Simulation summary

| Crystal | Symmetry | Case | Method | Remark | Result | experiment |
|---|---|---|---|---|---|---|
| trigonal PbMnTeO6 | P312 | - | r2SCAN+U | - | ab-plane hole mass 0.87 m_0; m_h* along c 0.41 m_0 | - |
| hexagonal HfBe2 | P6/mmm | - | r²SCAN | - | absolute value of the nuclear quadrupole coupling constant of beryllium 0.550 MHz; highest nuclear quadrupole resonance frequency of beryllium 0.275 MHz | - |
| B20 nickel monosilicide | P2_13 | -3% biaxial strain in the (001) plane | LDA | - | calculated E_gap 0.0 eV | unstrained NiSi (Pnma): band gap 0 eV (metallic, no gap) |
| rhombohedral Sc8Ge3PSe4 | R-3m | - | r²SCAN | - | Sc 3d contribution to N(E_F) in states per eV per Sc atom 0.29; Ge 4s contribution to N(E_F) in states per eV per Ge atom 0.001; Ge 4p contribution to N(E_F) in states per eV per Ge atom 0.10; P 3p contribution to N(E_F) in states per eV per P atom 0.036; Se 4p contribution to N(E_F) in states per eV per Se atom 0.043 | - |
| tetragonal BaSr2F6 | I4/mmm | Ba_i defect | r2SCAN with HSE06 band edges | further charges may be stable | no. of unpaired e⁻ (charge +2) 0.00; no. of unpaired e⁻ (charge +1) 1 | - |
| Nb2Co2AlSb | I-42d | - | r²SCAN | - | principal EFG component V_zz at the Nb site -2.99 ×10²¹ V/m²; EFG asymmetry parameter η at the Nb site 0.89; absolute value of the nuclear quadrupole coupling constant of niobium 23.2 MHz; highest nuclear quadrupole resonance frequency of niobium 3.60 MHz; principal EFG component V_zz at the Co site 3.24 ×10²¹ V/m²; EFG asymmetry parameter η at the Co site 0.94 | - |
| orthorhombic GaAl2B2P5 | Imm2 | - | BEEF-vdW | doubtful: it includes the strain energy of another functional's geometry | E_f -0.3 eV atom⁻¹ | - |
| rhombohedral RbYS2 | R-3m | conduction-band electrons | HSE06 + spin-orbit coupling | - | S at carrier concentration 1e+18 cm⁻³ and T = 300 K -531 μV/K; S at carrier concentration 1e+19 cm⁻³ and T = 300 K -334 μV/K; S at carrier concentration 1e+20 cm⁻³ and T = 300 K -153 μV/K; S at carrier concentration 1e+21 cm⁻³ and T = 300 K -41 μV/K | - |
| orthorhombic CuMgVO4 | Cmcm | Zn_Cu defect, in the growth that favours it most | r2SCAN with HSE06 band edges | further charges may be stable | defect formation energy at the valence band maximum (q = +1) -0.53 eV; defect formation energy at the valence band maximum (q = 0) 1.10 eV | - |
| tetragonal La2Pd4ZnAl3 | P-4m2 | - | r²SCAN | metallic, and in good metals electrons carry most of the heat | B/G 10.0; speed of longitudinal sound waves 4.00 km/s; transverse elastic wave velocity v_t 1.19 km/s; mean acoustic wave velocity 1.35 km/s; Θ_D 149 K; lower limit of lattice thermal conductivity 0.49 W/(m K) | - |
| tetragonal LaCoSi3 | I4mm | - | r²SCAN | - | a-axis resistivity at 300 K 26 μΩ cm; resistivity parallel to c at 300 K 32 μΩ cm | - |
| monoclinic MnNb2Te6 | C2/m | - | r2SCAN+rVV10 | - | E_f -0.5 eV atom⁻¹ | - |
| monoclinic Cu2HgPbS3Se | Cm | - | PBEsol | - | E_f -0.2 eV atom⁻¹ | - |
| rhombohedral KSb(PO4)2 | R-3 | hole-type charge carriers | r2SCAN + spin-orbit coupling | - | S at carrier concentration 1e+18 cm⁻³ and T = 900 K 840 μV/K; S at carrier concentration 1e+19 cm⁻³ and T = 900 K 642 μV/K; S at carrier concentration 1e+20 cm⁻³ and T = 900 K 444 μV/K; S at carrier concentration 1e+21 cm⁻³ and T = 900 K 245 μV/K | - |
| monoclinic Sc2Ti4Sn3C3 | C2/c | - | r²SCAN | - | average Bader volume of Sc 10.4 Å^3; average Bader volume of Ti 10.2 Å^3; average Bader volume of Sn 27.9 Å^3; average Bader volume of C 15.1 Å^3 | - |
| orthorhombic CaLaPt2Zn4 | Amm2 | - | r²SCAN | - | La 5d PDOS per atom integrated over occupied states 2.7; mean energy of the filled lanthanum 5d states measured from the Fermi level -2.66 eV; La 4f PDOS per atom integrated over occupied states 0.2; mean energy of the filled lanthanum 4f states measured from the Fermi level -2.01 eV; Pt 5d PDOS per atom integrated over occupied states 9.3; mean energy of the filled platinum 5d states measured from the Fermi level -3.44 eV | - |
| orthorhombic Sc4Ni2C5 | Pmm2 | - | r²SCAN | - | reflectivity for light of wavelength 450 nm 38 %; reflectivity for light of wavelength 550 nm 46 %; reflectivity for light of wavelength 633 nm 47 %; reflectivity for light of wavelength 650 nm 47 % | - |
| alpha-trigermanium tetranitride | - | C_N defect, site 2a at 0 0 0.3 | r2SCAN with HSE06 band edges | - | E_ZPL (hole capture, initial charge -1) 2.27 eV; reorganisation energy λ for hole capture by a centre of charge -1 0.72 eV; average phonon energy for hole capture in charge state -1 59 meV; lower bound on the HR factor for hole capture at charge -1 12.1; classical barrier height E_b for nonradiative h⁺ capture at q = -1 0.84 eV; vertical emission energy for radiative hole capture by the -1 state 1.55 eV | - |
| monoclinic SbGaS2Te(010) surface | Cc | 18.6 Å film | HISS | - | E_vac − E_VBM 5.9 eV | - |
| Li2In2Te3S | C2 | - | r2SCAN+rVV10 | - | hole mass 17° off the a-axis 0.23 m_0; effective hole mass parallel to b 1.1 m_0; hole mass 17° off the ab-plane normal 6.1 m_0 | - |
| tetragonal InWOF2 | P4/mmm | - | HSE06 | - | calculated E_gap 0.3 eV | - |
| tetragonal La2Ir4CuAs3 | P-4m2 | - | r²SCAN | - | ρλ along the worst axis 59.4 ×10⁻¹⁶ Ω m² | - |
| hexagonal Nb5N6 | P6_3/mcm | wavelength: 633, thickness: 10 | PBEsol, for the best-conducting or the mean polarisation | above a zero of ε1 at 0.62 eV that is too damped to count | energy ħω_pl of the lowest plasma resonance (highest-conductivity or mean polarisation) 14.97 eV | - |
| orthorhombic C5H4BrNO | Pna2_1 | - | r2SCAN+rVV10 | - | NN H–O separation 1.02 angstrom; NN C–H separation 1.08 angstrom; NN C–N separation 1.31 angstrom; NN C–O separation 1.33 angstrom; NN C–Br separation 1.90 angstrom | - |
| rhombohedral AlB3As4(11-20) surface | R3m | 8.7 Å film | HSE06 | doubtful: this k-mesh is coarse for a metal | E_vac − E_VBM 5.4 eV | - |
| tetragonal dimanganese boride | - | - | r²SCAN | - | L* value 80; CIE a* -1; CIELAB b* 3; C* value in CIELAB color space 3 | - |
| Al4BP5 | R3m | - | r²SCAN | - | E_f -0.5 eV atom⁻¹ | - |
| monoclinic Sr6Y2Al4O15(100) surface | C2 | outermost layer O, subsurface SrYO and Al, from the bulk band edges | r²SCAN | - | surface electron affinity -0.1 eV | - |
| ZrWAlC | P-3m1 | - | r²SCAN | - | V/N 15 Å³ per atom | - |
| hexagonal LiCa2Mn2P3 | P6_3/mmc | - | HSE06 | - | calculated E_gap 0.7 eV | - |
| CH4N2S | P-421m | - | HSE06+D3 | - | electron effective mass m* 1.65 m_0 | - |
| Ta(110) on TaN(10−10) (tungsten carbide structure) | - | - | r2SCAN+rVV10 | - | metal–substrate distance 1.73 angstrom | - |